Computed values

formula & space group & case & theory & remark & result & experimental value \\
\hline
EuAgP$_{4}$O$_{12}$ & P2$_{1}$/c & - & r2SCAN meta-GGA & - & mean Ag Bader volume 19.3 Å3; mean Eu Bader volume 15.0 Å3; mean P Bader volume 2.8 Å3; mean O Bader volume 15.4 Å3 & - \\
Sn$_{4}$AsTe$_{2}$S & P2/m & - & r2SCAN+rVV10 & - & calculated electronic band gap 0.00 eV & - \\
C3H8CaNO7P & P21 & - & r2SCAN+SOC & - & spin splitting of the valence band 0.00 meV; spin splitting Δ$_{CB}$ 0.00 meV & - \\
NbVGaC & P$\bar{3}$m1 & - & r2SCAN meta-GGA & - & PDOS(E$_{F}$) of niobium 4d orbitals per eV per atom of Nb 0.68; PDOS(E$_{F}$) of vanadium 3d orbitals per eV per atom of V 1.31; PDOS(E$_{F}$) of gallium 4s orbitals per eV per atom of Ga 0.005; PDOS(E$_{F}$) of gallium 4p orbitals per eV per atom of Ga 0.16; PDOS(E$_{F}$) of carbon 2p orbitals per eV per atom of C 0.066 & - \\
Cu$_{3}$Au(111) on a scheelite-structured CaMoO$_{4}$(001) substrate & - & - & r2SCAN+rVV10 with HSE06 band edges & - & n-SBH 0.832 eV & - \\
Sc$_{2}$Ni$_{2}$Sn(110) & P4/mbm & outermost layer a half-occupied layer of Sn, subsurface Sc & r2SCAN meta-GGA & - & direction-averaged surface stress (tensile positive) 1.4 N/m & - \\
TiN & - & +2.4% (111) biaxial strain, out-of-plane dimension fixed & DFT (PBEsol) & - & density of states within about 0.2 eV of the Fermi energy 0.431 states/eV per atom; mean Fermi speed 6.877 10⁵ m/s; direction-averaged Drude plasma frequency 7.592 eV; unscreened plasma energy in the basal plane 7.525 eV; Drude plasma energy ħω_p along the c axis 7.723 eV; orientationally averaged ρλ figure of merit 6.133 10⁻¹⁶ Ω m² & unstrained TiN (Fm-3m): plasma energy = 7 eV \\
Y4P3Se & I4/mmm & - & r2SCAN meta-GGA & - & heat of formation -1.98 eV per atom & - \\
Zr$_{4}$NiZn(001) & I422 & spin-restricted & r2SCAN meta-GGA & - & surface energy γ 1.71 J/m^2 & - \\
TlAgCd$_{2}$F$_{8}$ & Pmmm & - & HSE06 hybrid DFT & - & calculated electronic band gap 0.88 eV & - \\
MoNiIrSi$_{2}$ & P2$_{1}$/m & - & r2SCAN meta-GGA & - & crystallographic density D$_{x}$ 10.02 g/cc; formation energy ΔE$_{cp}$ relative to the most competing phases 58 meV/atom; E$_{coh}$ per atom 5.89 eV per atom; density of states at the Fermi energy 0.54 per eV per atom & - \\
Ni$_{3}$Cu$_{6}$Sn$_{2}$Bi & P3m1 & - & r2SCAN meta-GGA & - & cell volume per atom 14.1 Å³ per atom & - \\
amorphous Al32Mg29Si23Sc16 oxide & - & - & HSE06 hybrid DFT & a learned potential made the glass & calculated bandgap energy with band tails included 5.270 eV & - \\
CuCrO$_{2}$ & Cmcm & under 4.5 GPa pressure & MACE-MPA-0+D3(BJ) (machine-learned potential) & doubtful: it relaxed to a cell whose proportions differ from the given one's by over 8% & maximum zone-centre phonon frequency ω$_{max}$ of the modelled cell 675.7 cm^-1 & - \\
Ti$_{2}$V$_{2}$CN$_{3}$ & Cmmm & uniaxial [001] strain of +2.4% & r2SCAN meta-GGA & - & cell volume per atom 9.3 Å³ per atom & - \\
Janus SnSSe & - & - & PBEsol on HSE06 bands+SOC & - & μ$_{h}$ in the basal plane at 300 K 36.07 cm²/Vs; hole drift mobility μ$_{p}$ (∥ c, T = 300 K) 3.284 cm²/Vs; μ$_{p}$ (∥ stress, 300 K) 36.07 cm²/Vs; μ$_{p}$ (⊥ stress, avg., 300 K) 19.68 cm²/Vs & - \\